SiH2F2 [C2/c] was studied in PET-MAD-S 1.6+D3(BJ) (machine-learned potential), where its unit cell volume equals 254.5 Å³, its number of atoms in the cell equals 20 and its volume per atom equals 12.72 Å³.

Within r2SCAN, Hf2SnP [P63/mmc, hexagonal] is found to have a volume of the conventional unit cell (Z = 2) of 163.8 Å³ and a volume per atom of 20.48 Å³.

Within PET-OMat-S (machine-learned potential), Ru7Mo3 [P-6m2, hexagonal] is found to have a unit cell volume of 143.6 Å³ and a number of formula units Z of 1.

Within PBEsol, Cu2CdGeS3Se [Cm] is found to have a cell volume V (Z = 2) of 321.7 Å³ and a volume per atom of 20.11 Å³.

BaRhGe3 [Fmm2, orthorhombic] was studied in BEEF-vdW, where its unit cell volume (Z = 4) equals 440.8 Å³.

Y2NiIn [P4/mmm, tetragonal] was studied in PBEsol, where its unit cell volume equals 88.23 Å³, its number of atoms in the cell equals 4 and its volume per atom equals 22.06 Å³.

Within r2SCAN+rVV10, Rb2Bi6O3S6Cl2 [P-1, triclinic] is found to have a cell volume V of 958.0 Å³ and a number of formula units Z of 2.

Within PBEsol, InGa2AlS6 [R3] is found to have a unit cell volume (hexagonal axes) of 559.9 Å³ and a number of formula units Z of 3.

Within PBEsol, 8H-carborundum [P63mc, hexagonal] is found to have a conventional cell volume (16 atoms) of 166.2 Å³ and a volume per atom of 10.39 Å³.

Within r2SCAN+rVV10, Mg2SiTe4 [I-42m] is found to have a conventional cell volume (Z = 2) of 474.7 Å³ and a volume per atom of 33.91 Å³.

LiYOS [P4/nmm, tetragonal] was studied in r2SCAN, where its cell volume V (Z = 2) equals 125.0 Å³.

Within LAK, In2AsN [P4/mmm, tetragonal] is found to have a unit-cell volume of 75.60 Å³ and a number of formula units Z of 1.